Simulation summary

YTiGe (P4/nmm) was studied in DFT (PBEsol), where its volume of the conventional unit cell equals 122.1 Å³, its number of formula units Z equals 2 and its volume per atom equals 20.35 Å³. TiCo₂Ni (P4/mmm) was studied in r²SCAN+rVV10 (remark: doubtful), where its volume of the conventional unit cell (Z = 1) equals 45.76 Å³. Pd4BBi (C2/c) was studied in DFT (r2SCAN), where its volume of the conventional unit cell (24 atoms) equals 377.5 Å³ and its volume per atom equals 15.73 Å³. Mn₃CoAs₂ (P4/nmm) was studied in DFT (r2SCAN), where its volume of the conventional unit cell (Z = 2) equals 176.8 Å³. Within EAM (force field), Pt₂NiCu₃ (I4₁/amd) is found to have a volume of the conventional unit cell (24 atoms) of 288.9 Å³. Within HISS, Co4CuAgAl2 (Cmmm) is found to have a volume of the conventional unit cell of 215.7 Å³ and a number of formula units Z of 2. Within SG4, HfS₂ (Fd3̄m) is found to have a volume of the conventional unit cell of 1055 Å³ and a number of formula units Z of 16. In2NP (R-3m) was studied in DFT (PBEsol), where its volume of the conventional unit cell (hexagonal axes) equals 195.6 Å³ and its number of formula units Z equals 3. Mo₆Hg (P4/nmm) was studied in DFT (r2SCAN), where its volume of the conventional unit cell equals 231.4 Å³ and its number of formula units Z equals 2. Pt₅SiSb (P4/mmm) was studied in DFT (r2SCAN), where its volume of the conventional unit cell (Z = 1) equals 112.9 Å³. InGaAl3BiSb4 (R3m) was studied in HSE06+D3, where its volume of the conventional unit cell (hexagonal axes) equals 886.2 Å³, its number of formula units Z equals 3 and its volume per atom equals 29.54 Å³. Within MEAM (force field), Mn₂CoFe₃ (Cmmm) is found to have a volume of the conventional unit cell (Z = 2) of 141.6 Å³. Within DFT (r2SCAN), MgAlSn (I4/mmm) is found to have a volume of the conventional unit cell (Z = 4) of 263.6 Å³ and a volume per atom of 21.97 Å³. Within DFT (r2SCAN), Ir12Sn3Ge (P-42m) is found to have a volume of the conventional unit cell of 246.2 Å³ and a number of formula units Z of 1. Within PBE0, Ca₂Ga₂O₂Se₃ (P3̄m1) is found to have a volume of the conventional unit cell of 198.5 Å³ and a number of formula units Z of 1. Within DFT (r2SCAN), HgWN₂ (P6₃/mmc) is found to have a volume of the conventional unit cell of 104.7 Å³ and a number of formula units Z of 2. Within DFT (r2SCAN), Na₂AgAuTe₂ (P6̄m2) is found to have a volume of the conventional unit cell of 158.9 Å³, a number of formula units Z of 1 and a volume per atom of 26.48 Å³. ScHf₄N₅ (I4/m) was studied in DFT (PBE), where its volume of the conventional unit cell equals 232.0 Å³, its number of atoms in the cell equals 20 and its volume per atom equals 11.60 Å³. Within DFT (PBEsol), RhIn₂ (Fddd) is found to have a volume of the conventional unit cell of 929.8 Å³, a number of formula units Z of 16 and a volume per atom of 19.37 Å³. Within r²SCAN+D3(BJ), ZrSnPtSe₆ (Cm) is found to have a volume of the conventional unit cell of 436.4 Å³ and a number of atoms in the cell of 18. ZrTc₂ (Fd3̄m) was studied in DFT (r2SCAN), where its volume of the conventional unit cell equals 408.0 Å³, its number of formula units Z equals 8 and its volume per atom equals 17.00 Å³. Sc6SiBi2 (P-62m) was studied in DFT (r2SCAN), where its volume of the conventional unit cell (9 atoms) equals 208.0 Å³. Within DFT (r2SCAN), LaAgCdSb₂ (P3m1) is found to have a volume of the conventional unit cell of 143.7 Å³, a number of formula units Z of 1 and a volume per atom of 28.73 Å³. HfSn₄SSe₉ (Cm) was studied in rVV10, where its volume of the conventional unit cell (30 atoms) equals 798.1 Å³.